Calculated properties

Compound & Space group & Method & Remark & Result \\
\hline
Zr$_2$CoCu & Fm-3m, #225 & r2SCAN meta-GGA & - & magnetic moment 0.4 μB/formula unit \\
Ba$_2$BiGaO$_6$ & Fm-3m, #225 & r2SCAN meta-GGA & - & magnetic moment per formula unit 0.00 μB \\
Co$_7$Al$_2$ & P-3m1, #164 & DFT (PBEsol) & another spin order may be lower & magnetic moment 9.65 μB per formula unit \\
KB$_2$F$_7$ & Cm, #8 & r²SCAN+rVV10 & - & magnetic moment per formula unit 0.00 μB \\
HfCrN$_2$ & P-3m1, #164 & DFT (PBEsol) & another spin order may be lower & net moment per formula unit 2.37 μB \\
AgPbF$_4$ & I4/mcm, #140 & r2SCAN meta-GGA & - & magnetic moment 0.00 μB per formula unit \\
M-type hexaferrite SrFe$_{12}$O$_{19}$ & - & r²SCAN+D4 & - & magnetic moment per formula unit 20.00 μB \\
Sr$_2$CaFeO$_4$ & Pmmm, #47 & DFT (PBEsol) & another spin order may be lower & total magnetization 3.39 μB per formula unit \\
U4Tc7Ge6 & Im-3m & r2SCAN meta-GGA & - & total magnetic moment 2.66 μB/formula unit \\
BaCuHSe & P4/nmm, #129 & r²SCAN+rVV10 & - & total magnetization 0.00 μB per formula unit \\
Tl$_2$PoTe$_3$ & R-3m, #166 & r2SCAN meta-GGA & - & net magnetic moment 0.00 μB per formula unit \\
Ca$_4$TiAs$_4$ & P2$_1$2$_1$2$_1$, #19 & r2SCAN meta-GGA & - & total spin moment per formula unit 0.00 μB \\
1T-VCl$_2$ & - & DFT-LDA & not the ground state & magnetic moment 3.0 μB per formula unit \\
CsZnP & P-6m2 & r²SCAN+rVV10 & - & magnetic moment 0.00 μB per formula unit \\
CaSiTeO$_6$ & P312, #149 & r2SCAN meta-GGA & - & magnetic moment 0.00 μB/formula unit \\
MnAuCuAl & F-43m, #216 & TASK & - & net moment per formula unit 4.07 μB \\
MnIrBe2 & Fm-3m & r2SCAN meta-GGA & - & net magnetic moment 0.00 μB per formula unit \\
LaAuSb & P-6m2, #187 & r2SCAN meta-GGA & - & magnetic moment 0.00 μB/formula unit \\
C20H18Fe3N4O18 & P-1 & r²SCAN+rVV10 & - & total spin moment 0.00 μB/formula unit \\
Fe$_5$B$_2$ & Cmmm, #65 & rVV10 & - & total magnetization 10.30 μB per formula unit \\
LaNiSi2 & Cmcm & r2SCAN meta-GGA & - & total magnetic moment per formula unit 0.00 μ_B \\
α-PbO$_2$ & - & r2SCAN meta-GGA & - & total spin moment 0.00 μB/formula unit \\
KLiAg$_2$S$_2$ & P2$_1$/m, #11 & r²SCAN+rVV10 & - & total magnetic moment per formula unit 0.00 μ_B \\
AgMg$_2$GaTe$_4$ & I-4, #82 & HSE06 hybrid DFT & - & total magnetic moment per formula unit 0.00 μB \\
BaGa2GeTe5 & Ima2 & r²SCAN+rVV10 & - & net moment 0.00 μB/formula unit \\
GdNi2B2C & I4/mmm & rSCAN & - & total spin moment per formula unit 7.21 μB \\
KTe$_2$ & I4/mmm, #139 & r²SCAN+rVV10 & - & magnetic moment per formula unit 0.00 μB \\
Sr3Zr2O7 & Fmm2 & HSE06 hybrid DFT & - & total spin moment 0.00 μB/formula unit \\
SnReF6 & R-3 & r2SCAN meta-GGA & other calculations of this phase find no net moment & total spin moment 3.00 μB per formula unit \\
ZrPt$_5$Al & P4/mmm, #123 & r2SCAN meta-GGA & - & magnetic moment 0.00 μB/formula unit \\
AgBaLuSe$_3$ & Cmcm, #63 & r²SCAN+rVV10 & - & magnetic moment 0.00 μB/formula unit \\
LiLuIn$_2$ & Fm-3m, #225 & DFT (PBE) & - & magnetic moment 0.00 μB per formula unit \\